First-principles data

When L12-ordered AgAu3 is calculated with r2SCAN meta-GGA, the energy above hull (E_hull) is 0.0 meV/atom, the atomization energy per atom is 3.34 eV per atom, the total DOS at the Fermi energy is 0.27 per eV per atom, the γ_bare is 2.56 mJ/(mol K²), the theoretical density is 16.64 g/cm3 and the formation enthalpy with spin-orbit coupling is -0.058 eV per atom.

We ran r2SCAN meta-GGA on MgCuZn4 (space group Pmma) and found that its energy above hull (E_hull) is 68 meV/atom, its atomization energy per atom is 1.99 eV per atom, its total DOS at the Fermi energy is 0.25 per eV per atom, its γ_bare is 3.60 mJ/(mol K²) and its theoretical density is 6.61 g/cm3.

We ran r2SCAN meta-GGA on Pd20Sb7 (space group No. 148) and found that its energy above hull (E_hull) is 0.0 meV/atom, its atomization energy per atom is 4.14 eV per atom, its total DOS at the Fermi energy is 0.34 per eV per atom, its γ_bare is 21.9 mJ/(mol K²), its theoretical density is 11.05 g/cm3 and its formation enthalpy with spin-orbit coupling is -0.430 eV per atom. In experiments on Pd20Sb7 (R-3), the density is 11.3 g/cm³ (rhombohedral, X-ray diffraction).

When pyrite-type PtSb2 (element: Sb) is calculated with r²SCAN+rVV10, harmonic, the r2SCAN ratio of the top to the bottom of the first phonon gap (1 if gapless) is 1, the zero-point energy EZP from r2SCAN phonons is 26.7 meV/atom, the r2SCAN vibrational entropy at 298 K is 108.6 J/(mol K), the mean vibration frequency of antimony atoms with the r²SCAN meta-GGA is 152 cm⁻¹, the ⟨F⟩_Sb (r²SCAN) is 180 N/m and the one-dimensional root-mean-square displacement of antimony at 0 K from r2SCAN is 0.0325 angstrom.